Computed values

Q: What does DFT-r2SCAN give for Ti₆Ni₂N (space group C2/m)?
A: The DOS at the Fermi level is 0.80 per eV per atom.

Q: What does DFT-r2SCAN give for C49 ZrSi₂?
A: The DOS at the Fermi level is 0.21 per eV per atom.

Q: What does DFT-r2SCAN give for Y₄Mg₅Zr (space group P4/mmm)?
A: The DOS at the Fermi level is 0.84 per eV per atom.

Task: estimate the DFT-r2SCAN result for Ca₂Ag₄Al₅ (space group Fmmm).
Answer: DOS at the Fermi level 0.26 per eV per atom

Q: What does DFT-r2SCAN give for LiY₂Ir (space group Fm3̄m)?
A: The DOS at the Fermi level is 0.51 per eV per atom.

Q: What does DFT-r2SCAN give for ScNb5Ru6 (space group P2/m)?
A: The DOS at the Fermi level is 0.80 per eV per atom.

Task: estimate the DFT-r2SCAN result for Ni3GaGe3 (space group R-3).
Answer: DOS at the Fermi level 0.24 per eV per atom

Q: What does DFT-r2SCAN give for BaN₄ (space group P1̄)?
A: The DOS at the Fermi level is 0.45 per eV per atom.